[r2SCAN and r2SCAN+rVV10] ordered Hg₀.₅Cd₀.₅Te (Pmn2₁): largest ωLO among the polar modes = 157 cm^-1
[DFT-PBEsol] Ni2GaSb (P-6m2): min. optical phonon freq. at Γ (imag. as negative) = 150.7 cm^-1, ρab (phonon-limited, 300 K) = 6.765 uOhm cm, phonon contribution to the c-axis resistivity at 300 K = 17.29 uOhm cm, electron-phonon coupling constant λ = 0.323, electron mean free path at 300 K = 10.52 nm
[r2SCAN+rVV10 with HSE06 band edges] ordered Cd₀.₈₇₅Zn₀.₁₂₅Te (F-43m), missing Cd atom (v_Cd), at (0, 0, 0) on Wyckoff site 4a, growth optimized to form this defect (remark: further charges may be stable): formation energy at the VBM for charge state +2 = 1.69 eV, formation energy at the VBM for charge state 0 = 1.85 eV, formation energy at the VBM for charge state -2 = 2.62 eV
[HSE06 + SOC] Y(NH₃)(BH₄)₃ (Cmc2₁), p-type conduction: Seebeck coefficient at 900 K and a carrier concentration of 1e+18 cm⁻³ = 800 μV K⁻¹, Seebeck coefficient at 900 K and a carrier concentration of 1e+19 cm⁻³ = 601 μV K⁻¹, Seebeck coefficient at 900 K and a carrier concentration of 1e+20 cm⁻³ = 404 μV K⁻¹, Seebeck coefficient at 900 K and a carrier concentration of 1e+21 cm⁻³ = 211 μV K⁻¹
[DFT (r2SCAN)] GdAu₂Si₂ (I4/mmm), (103) surface plane, top layer Au, then Si: tensile surface stress τ averaged over in-plane directions = 1.2 N/m
[hybrid DFT (HSE06)] RhIrO₄ (Cmmm): calculated band-gap energy = 0.00 eV
[HSEsol] Rb₄BeP₂, thin film exposing the (11-20) face, film thickness ~9 Å, plane indexed on the ordered lattice: electron affinity χ = 1.93 eV
[r2SCAN+rVV10] HgAsP (P-1): zz component of the As electric-field-gradient tensor in its principal axis system = -7.90 ×10²¹ V/m², asymmetry parameter η of the As EFG tensor = 0.89, unsigned quadrupole coupling constant (QCC) of As = 59.4 MHz, highest As NQR frequency = 33.4 MHz, zz component of the P electric-field-gradient tensor in its principal axis system = -4.68 ×10²¹ V/m², asymmetry parameter η of the P EFG tensor = 0.32
[DFT (r2SCAN)] SrNb₁₀SiO₁₉ (P6₃): average partial charge on strontium by Bader partitioning = 1.70 e, average partial charge on niobium by Bader partitioning = 2.01 e, average partial charge on silicon by Bader partitioning = 3.33 e, average partial charge on oxygen by Bader partitioning = -1.32 e
[DFT (r2SCAN)] SrAg₂SnO₄ (P-1): formation enthalpy = -1.57 eV per atom
[DFT (r2SCAN)] ScZn₂Ga₃ (Cmmm): imaginary part of the interband dielectric function at 0.5 eV = 46, imaginary part of the interband dielectric function at 0.75 eV = 27, imaginary part of the interband dielectric function at 1 eV = 31, imaginary part of the interband dielectric function at 1.25 eV = 39, imaginary part of the interband dielectric function at 1.5 eV = 36, imaginary part of the interband dielectric function at 2 eV = 40
[DFT (r2SCAN)] BiRuO₃ (Cc): bulk modulus B0 = 140 GPa
[EAM (force field)] TiPt₈ (I4/mmm): min. optical phonon freq. at Γ (imag. as negative) = 79.02 cm^-1
[DFT (r2SCAN)] MnFe₅Ge₃ (P-31m): Mn 3d contribution to N(EF) in states per eV per Mn atom = 0.50, Fe 3d contribution to N(EF) in states per eV per Fe atom = 0.77, Ge 4s contribution to N(EF) in states per eV per Ge atom = 0.042, Ge 4p contribution to N(EF) in states per eV per Ge atom = 0.18
[DFT (r2SCAN)] Mn₂CoGa (Imm2): average Bader volume of Mn = 12.1 Å³, average Bader volume of Co = 13.5 Å³, average Bader volume of Ga = 14.6 Å³
[DFT (r2SCAN)] Ca3Sc2TaN6 (C2/m): imaginary part of the interband dielectric function at 0.5 eV = 19, imaginary part of the interband dielectric function at 0.75 eV = 11, imaginary part of the interband dielectric function at 1 eV = 3.2, imaginary part of the interband dielectric function at 1.25 eV = 1.6, imaginary part of the interband dielectric function at 1.5 eV = 0.71, imaginary part of the interband dielectric function at 2 eV = 2.1
[DFT (r2SCAN)] Heusler Pd2MnSb (Fm-3m): absorption cross section per unit volume of a small sphere in water from 400 to 700 nm = 17 μm²/μm³, absorption cross section per unit volume of a small sphere in water from 700 to 1350 nm = 8.5 μm²/μm³
[hybrid DFT (HSE06)] NdPdAs (P6₃/mmc), p-type conduction: Seebeck coefficient at 300 K and a carrier concentration of 1e+18 cm⁻³ = -12 μV K⁻¹, Seebeck coefficient at 300 K and a carrier concentration of 1e+19 cm⁻³ = -12 μV K⁻¹, Seebeck coefficient at 300 K and a carrier concentration of 1e+20 cm⁻³ = -10 μV K⁻¹, Seebeck coefficient at 300 K and a carrier concentration of 1e+21 cm⁻³ = 11 μV K⁻¹
[HISS] MgLaNO (Pca21), (100) surface, 11.4 Å film: VBM depth below vacuum = 4.31 eV
[r2SCAN+rVV10] Rb₂CaCl₄ (I4/mmm), (110) surface plane: surface energy per unit area = 0.28 J m-2
[r2SCAN and r2SCAN+rVV10] NaClO₄·2H₂O (P-1): largest ωLO among the polar modes = 3767 cm^-1
[DFT (r2SCAN)] CaInAlS₄ (Cmcm), at 600 kelvin: median mean free path of heat-carrying phonons = 14 nm, κ-weighted median phonon speed = 2.5 km s⁻¹, median phonon scattering time for heat-carrying modes = 5.2 ps
[DFT (r2SCAN)] Cr2MnC (Cmcm) (remark: metallic, and in good metals electrons carry most of the heat): Pugh's ductility index (B/G) = 1.15, longitudinal wave speed cL = 6.81 km s⁻¹, shear wave velocity = 4.32 km s⁻¹, mean sound velocity vm = 4.75 km s⁻¹, characteristic Debye temperature Θ = 652 K, κ_min = 1.8 W/(m K)
[DFT (r2SCAN)] Na₂BiAcF₈ (Pmmm): zz component of the Na electric-field-gradient tensor in its principal axis system = 0.057 ×10²¹ V/m², asymmetry parameter η of the Na EFG tensor = 0.20, unsigned quadrupole coupling constant (QCC) of Na = 0.143 MHz, highest Na NQR frequency = 0.072 MHz, zz component of the Bi electric-field-gradient tensor in its principal axis system = -5.73 ×10²¹ V/m², asymmetry parameter η of the Bi EFG tensor = 0.51